r²SCAN+rVV10 gives C9H11Cl3N2O3 (space group P-1, no. 2) a hole mass (at 6° from b) of 5.8 m_e, a hole mass (at 5° from the normal to the ab plane) of 14 m_e and a hole mass (at 11° from a) of 17 m_e.